Al₂Ru₂Sc (I4/mmm, No. 139) | GGA-PBEsol | volume of the unit cell: 147.1 Å³ | number of atoms in the cell: 10
CuAgCoTi (F-43m, No. 216) | MACE-MPA-0 (machine-learned potential) | volume of the unit cell: 223.4 Å³ | number of atoms in the cell: 16
Sn3VO5 (C2/m) | r2SCAN+U+rVV10 | volume of the unit cell: 538.6 Å³ | number of formula units Z: 4
ULi₃O₄ (I4/mmm, No. 139) | HISS | volume of the unit cell (16 atoms): 165.5 Å³
SnSiO₄ (C2, No. 5) | revPBE | volume of the unit cell: 452.3 Å³ | number of formula units Z: 4
HfSe₂ (P6₃/mmc, No. 194) | rev-vdW-DF2 | volume of the unit cell: 149.0 Å³ | number of formula units Z: 2
LaOI (P4/nmm, No. 129) | r2SCAN+D3 | volume of the unit cell: 158.4 Å³ | number of atoms in the cell: 6
Pd₉TiHf₂ (P4/mmm, No. 123) | r²SCAN | volume of the unit cell: 185.3 Å³ | number of formula units Z: 1
SnBaTeO₆ (P312, No. 149) | r²SCAN | volume of the unit cell (9 atoms): 143.3 Å³
Heusler Mn2VAl (Fm-3m) | GGA-PBE | volume of the unit cell: 196.3 Å³ | number of formula units Z: 4
Sc₆Zr₁₄CdB₃₈Bi (P3m1, No. 156) | r²SCAN | volume of the unit cell: 655.2 Å³ | number of atoms in the cell: 60
AlGa₂N₂As (P3m1, No. 156) | GGA-PBE | volume of the unit cell (Z = 1): 89.04 Å³ | volume per atom: 14.84 Å³